Zn5Ga6Al [#12] was studied in DFT (r2SCAN), where its abs. cross section per particle volume (small sphere in water, 400–700 nm) equals 4.0 μm²/μm³ and its abs. cross section per particle volume (small sphere in water, 700–1350 nm) equals 2.3 μm²/μm³.